Sn2Cs2Br4ClI (Amm2, no. 38) was studied in GGA-PBEsol, where its unit cell volume equals 764.2 Å³ and its number of formula units Z equals 2. InGaAlP3 (P3m1) was studied in RPBE, where its unit cell volume equals 139.1 Å³ and its number of atoms in the cell equals 6.